First-principles data

formula & space group & case & theory & remark & result \\
\hline
Nb$_2$Ta$_4$V & Cmmm & - & HSE06 hybrid DFT & doubtful: the k-mesh, or the interpolation on it, may be too coarse & near-Fermi-level density of states (DOS, window half-width ≈ 0.4 eV) 0.645 states/eV per atom \\
Mg$_2$MnO$_6$Sn & R3 & - & r²SCAN+U & - & magnetic moment per atom 0.3 μB per atom \\
AlF3 & Cmcm & at 300 K & r2SCAN meta-GGA & - & upper cut-off frequency enclosing 50% of the integrated spectral thermal conductivity κ(ω) 137 cm⁻¹; upper cut-off frequency enclosing 90% of the integrated spectral thermal conductivity κ(ω) 431 cm⁻¹ \\
InSnSe3 & P-1 & holes & r²SCAN with spin–orbit coupling & The undoped crystal's own electrons and holes change the coefficient by 10 μV/K or more up to 10²¹ per cm³ at 300 K, up to 10²¹ at 600 K and up to 10²¹ at 900 K, and the second set's often at heavier doping and lower temperature too. Those values, of which some even have their sign reversed, hang on the overlap, and on giving electrons and holes the same relaxation time. r2SCAN can close a real gap. HSE06 gives these bands no gap & thermoelectric power at 600 K and a carrier density of 1e+18 cm⁻³ 1 uV/K; thermoelectric power at 600 K and a carrier density of 1e+19 cm⁻³ 1 uV/K; thermoelectric power at 600 K and a carrier density of 1e+20 cm⁻³ 1 uV/K; thermoelectric power at 600 K and a carrier density of 1e+21 cm⁻³ -2 uV/K \\
NdOPb(101) surface & P4/nmm & - & r²SCAN+rVV10 & - & work function φ 3.5 eV \\
CO$_4$Ti$_8$ & P-4m2 & - & r2SCAN meta-GGA & - & reflectance at 450 nm 58 %; reflectance at 550 nm 60 %; reflectance at 633 nm 62 %; reflectance at 650 nm 62 % \\
TaRuAs & F-43m & electrons & HSE06 with spin–orbit coupling & - & (S²σ/τ)_max at T = 300 K 17 ×10¹⁰ W/(m K² s); (S²σ/τ)_max at T = 600 K 56 ×10¹⁰ W/(m K² s); (S²σ/τ)_max at T = 900 K 100 ×10¹⁰ W/(m K² s) \\
BaO$_{10}$U$_4$ & I4/mmm & - & r²SCAN+U & - & Fermi-level DOS projected onto Ba 5d orbitals (per eV per Ba atom) 0.041; Fermi-level DOS projected onto U 6d orbitals (per eV per U atom) 0.011; Fermi-level DOS projected onto U 5f orbitals (per eV per U atom) 0.63; Fermi-level DOS projected onto O 2p orbitals (per eV per O atom) 0.038 \\
α-quartz O$_2$Si & P3$_2$21 & fluorine-for-oxygen substitution adjacent to interstitial fluorine & r2SCAN meta-GGA & - & charge-state transition level (0/2−) referenced to the VBM 6.18 eV \\
S$_2$TiV & Pmma & - & r2SCAN meta-GGA & - & magnetic moment per atom 0.0 μB per atom \\
CuGeRh & P4/nmm & - & r2SCAN meta-GGA & - & bare intraband plasma frequency ħω_p 4.02 eV; minimum unscreened ħω_p over polarizations 3.31 eV; lowest plasmon excitation energy 18.34 eV; opaque-surface solar absorptance α$_{sol}$ 44 %; light transmittance τ$_v$ of a 10 nm layer 15 %; width of the energy range where the principal components of Re ε differ in sign 0.00 eV \\
Br$_2$Cl$_4$SeTl$_2$ & I4/mmm & - & HSE06 hybrid DFT & - & lattice parameter a 7.201 Å; unit cell dimension c 10.36 Å; crystal density 4.882 g cm⁻³; mean nearest-neighbor separation 2.698 Å; d$_{min}$(Se–first shell) 2.392 Å; maximum first-shell Se–neighbour separation r$_{max}$ 2.560 Å \\
P$_2$Pd$_7$Te & I4/mmm & - & r2SCAN meta-GGA & - & ε$_2$^inter(3 eV) 12; ε$_2$^inter(5 eV) 7.0 \\
O$_7$RuV$_2$ & C2/c & - & r²SCAN+rVV10 & - & crystal density 5.19 g cm⁻³; formation energy ΔE$_{cp}$ relative to the most competing phases 24 meV atom⁻¹; cohesive energy 5.75 eV per atom \\
Ag$_5$Al$_4$ & P-1 & +1.5% [001] uniaxial strain & EAM (force field) & - & mean atomic volume 17 Å^3/atom \\
Ba$_2$Hf$_3$O$_8$ & C2/m & conduction electrons & HSE06 with spin–orbit coupling & - & (S²σ/τ)_max at T = 300 K 8.2 ×10¹⁰ W/(m K² s); (S²σ/τ)_max at T = 600 K 23 ×10¹⁰ W/(m K² s); (S²σ/τ)_max at T = 900 K 38 ×10¹⁰ W/(m K² s) \\
GeSi7 & P-43m & (100) surface, ending in 2 Si over 2 Si and 2 Si, from the bulk band edges & HSE06 hybrid DFT & - & surface ionization energy 5.1 eV \\
amorphous Y59Si41 oxide & - & - & r²SCAN+rVV10 & a learned potential made the glass & mean Born charge of O -2.05 e; mean Born charge of Si 3.19 e; mean Born charge of Y 3.70 e \\
Na4Ra3Sb4 & Immm & - & r²SCAN+rVV10 & - & mean atomic volume 34 Å^3/atom \\
TaMo3 & Fm-3m & - & DFT (PBEsol) & - & mean atomic volume 16 Å^3/atom \\
Si$_4$Y$_5$ & P2$_1$/c & - & r2SCAN meta-GGA & without LO-TO splitting & highest Γ-point phonon frequency 368 cm⁻¹ \\
CsF$_3$Pb & R3c & - & r²SCAN+rVV10 & - & modulus of rigidity 7 GPa; Young's modulus (Y) 20 GPa \\
Mn$_3$O$_8$SbZn$_2$ & R-3m & - & optPBE-vdW & not the ground state & formation energy from the elements -1.6 eV per atom \\
CuPd$_2$Sn$_4$ & R-3m & 1 GPa & r2SCAN meta-GGA & - & lowest zone-center optical phonon frequency (negative if imaginary) 52.09 cm⁻¹ \\